Calculated properties

crystal	space group	system	functional	remark	result
Pt2In	P63/mmc	-	HSE06 hybrid DFT	-	heat of formation -0.5 eV per atom
ZnGa2SiAs4	I-42m	Si vacancy, in the growth that favours it most	r2SCAN with HSE06 band edges	-	defect formation energy ΔH_D,q (q = -4, E_F = E_V) 7.02 eV
tetragonal ordered GaSb0.5As0.5	I-42d	-	r2SCAN+rVV10	-	average volume of gallium atoms by Bader partitioning 18.5 Å³; average volume of antimony atoms by Bader partitioning 35.1 Å³; average volume of arsenic atoms by Bader partitioning 29.2 Å³
monoclinic TlCdVCl6	C2/c	-	HSE06 hybrid DFT	-	theoretical bandgap 2.7 eV
monoclinic CaMgSn	P21/m	-	r2SCAN meta-GGA	-	m_e*[010] 0.087 m_0; electron effective mass at 21° from [10−1] 0.89 m_0; electron effective mass at 8° from [101] 1.0 m_0
orthorhombic Rb3LuP2	Ibam	-	r2SCAN+rVV10	-	energy above the convex hull 9 meV per atom; cohesive energy 3.16 eV per atom; D_calc 3.85 g/cm³
Y2Ga2Si2N	I4/mmm	-	PET-MAD-S 1.6 (machine-learned potential)	-	average volume per atom 18 Å³ per atom
NiF3	R-3	(01-12) surface, ending in F over 2 F, from the bulk band edges	HSE06 hybrid DFT	-	surface electron affinity χ 8.0 eV
monoclinic Ag2SeO3	P21/c	n-type carriers	r2SCAN with spin–orbit coupling	-	peak thermoelectric power factor per relaxation time at 300 K 4.0 ×10¹⁰ W/(m K² s); peak thermoelectric power factor per relaxation time at 600 K 12 ×10¹⁰ W/(m K² s); peak thermoelectric power factor per relaxation time at 900 K 19 ×10¹⁰ W/(m K² s)
orthorhombic ordered Cd0.5Zn0.5Sb	Pca21	-	strained cells' stresses (r2SCAN)	-	longitudinal modulus M passed to AMSET 87 GPa
monoclinic C7H6O2	P21/c	-	HSE06 hybrid DFT	-	theoretical minimum direct energy gap 3.92 eV; theoretical band gap with SOC 3.89 eV
RbK2Ag3Bi2	R-3m	-	r2SCAN+rVV10	-	n(Bi 6s) per atom summed over filled states 1.8; band center ε_6s − E_VBM of occupied Bi states -10.05 eV; n(Bi 6p) per atom summed over filled states 4.3; band center ε_6p − E_VBM of occupied Bi states -1.10 eV
Na2O	P-3m1	-	rev-vdW-DF2	-	lowest ω_opt(Γ) (< 0 if imaginary) 221.7 1/cm
tetragonal Ti2Pt9Sn	P4/mmm	-	r2SCAN meta-GGA	-	principal EFG component V_zz at the Ti site -0.08 ×10²¹ V/m²; Ti-site field-gradient asymmetry parameter 0.00; magnitude of C_Q(Ti) 0.472 MHz; highest zero-field quadrupole resonance frequency of the Ti nuclei 0.101 MHz; principal EFG component V_zz at the Sn site 4.48 ×10²¹ V/m²; Sn-site field-gradient asymmetry parameter 0.00
tetragonal GdCo4B4	P42/nmc	-	r2SCAN meta-GGA	-	average volume of gadolinium atoms by Bader partitioning 13.9 Å³; average volume of cobalt atoms by Bader partitioning 10.2 Å³; average volume of boron atoms by Bader partitioning 8.2 Å³
tungsten ditelluride/titanium nitride bromide vdW heterojunction	-	-	r2SCAN+rVV10	unreliable, as it has next to no gap	E_b 15.75 meV/Å²; interlayer distance 3.659 Å; interface dipole energy -1.181 eV
HfGe2O6	C2/c	Cl on O's site, site 8f at 0.13 0.49 0.95, in the growth that favours it most	r2SCAN with HSE06 band edges	-	defect formation energy ΔH_D,q (q = +1, E_F = E_V) -2.46 eV; defect formation energy ΔH_D,q (q = 0, E_F = E_V) 1.82 eV; defect formation energy ΔH_D,q (q = -1, E_F = E_V) 5.67 eV
rhombohedral Zn3Ga4	R-3	-	r2SCAN meta-GGA	-	interband contribution to ε_2 at 3 eV 4.5; interband contribution to ε_2 at 5 eV 1.2
tetragonal ZrFe2SiP	I4mm	-	r2SCAN meta-GGA	-	Weiss temperature -303 K
monoclinic Hf2W2C3	C2/m	-	r2SCAN meta-GGA	-	interband contribution to ε_2 at 3 eV 16; interband contribution to ε_2 at 5 eV 10
monoclinic CrBr3	C2/m	-	r2SCAN+rVV10	-	interlayer slip barrier per unit area 1.03 meV/Å²; interlayer sliding barrier (at the harder gap if there are two) 1.03 meV/Å²
Er3Si5 contact on gallium nitride (0001)	-	-	r2SCAN with HSE06 band edges	this method failed its lab check; 4f levels left out	barrier height Φ_Bn 0.30 eV; barrier height Φ_Bp 2.85 eV
tetragonal Mg3Au2In	P4/mmm	-	OFR2	-	average volume per atom 19 Å³ per atom
chalcopyrite BeSiAs2	-	(100) facet	r2SCAN meta-GGA	-	surface formation energy 1.1 J m-2
monoclinic Ga4PN2Sb	Pm	-	HISS	-	bulk elastic modulus 113 GPa
Ti5NbRu6	Immm	-	r2SCAN meta-GGA	-	DOS at the Fermi level 0.26 per eV per atom
monoclinic Sc3SiSe	P21/m	-	r2SCAN meta-GGA	-	heat of formation -1.1 eV per atom
CHP	R3m	-	r2SCAN+rVV10	-	interlayer slip barrier per unit area 1.54 meV/Å²
monoclinic Sr6Y2Al4O15	C2	Mg incorporated on the Y sublattice, in the growth that favours it most	r2SCAN with HSE06 band edges	-	defect formation energy at mid-gap -0.42 eV
monoclinic SrCa5O6	C2/m	Li incorporated on the Sr sublattice	r2SCAN with HSE06 band edges	-	spectral width of the emission at T = 300 K (e⁻ capture, initial q = 0) 0.60 eV
monoclinic Nd(SH)2Cl	P21/m	-	r2SCAN meta-GGA	4f levels left out	energy above the convex hull 0.0 meV per atom; D_calc 3.61 g/cm³
tetragonal Hf5Ru4In	P4/mmm	-	r2SCAN meta-GGA	-	unscreened plasma frequency 2.91 eV; RMS Fermi velocity 4.26 ×10⁵ m/s; product of electrical resistivity ρ and carrier mean free path λ 27.1 ×10⁻¹⁶ Ω m²; lowest free-carrier plasma energy 2.65 eV; maximum plasma energy ħω_p 3.03 eV; resistivity scaling figure of merit ρλ for the best axis 26.4 ×10⁻¹⁶ Ω m²